| crystal | space group | case | functional | remark | result |
|---|---|---|---|---|---|
| KBa2Ta3O10 | P4/mmm | - | DFT (r2SCAN) | - | shortest Ta–O distance 1.76 Å; shortest Ba–O distance 2.77 Å; shortest K–O distance 3.14 Å |
| LaAuSb2 | P4/nmm | - | SCAN | - | enthalpy of formation -0.88 eV atom⁻¹ |
| CsAlBr4 | Pnma | - | r2SCAN+rVV10 shifted to the HSE06 gap | - | n (E ∥ a, λ = 589 nm) 1.74; refractive index n along [010] at λ = 589 nm 1.73; n (E ∥ c, λ = 589 nm) 1.73 |
| YScO3 | Pnma | Re substituting for Sc, 1 in 8 | DD-RSH-CAM | - | computed HOMO-LUMO energy gap ΔE_HL 3.081 eV; total spin magnetic moment of the cell 2 μB; largest atomic spin magnetic moment 1.275 μB |
| Rh2SiBi | Pmc21 | - | DFT (r2SCAN) | metallic, and in good metals electrons carry most of the heat | bulk-to-shear modulus ratio 2.28; compressional wave velocity 4.64 km/s; S-wave velocity V_S 2.44 km/s; v_m 2.73 km/s; Debye temperature T_D 313 K; minimum phonon thermal conductivity 0.78 W m-1 K-1 |
| Rb6Mn3Br14 | P3 | - | r2SCAN+U+rVV10 | - | computed band gap in the semiconducting spin channel 3.14 eV |
| MgIn2TiO6 | R3 | - | DFT (r2SCAN) | - | specific heat c_v at 298 K 0.481 J/g·K |
| In2SnTe4 | P-42m | - | r2SCAN+rVV10 | - | electron effective mass m_n* (density of states) 0.63 m0; N_C (300 K) 1.2e+19 cm⁻³; splitting between the lowest and second-lowest conduction bands 0.00 eV; m_h 0.55 m0; m*_DOS,h 1.9 m0; VB effective density of states at room temperature 6.5e+19 cm⁻³ |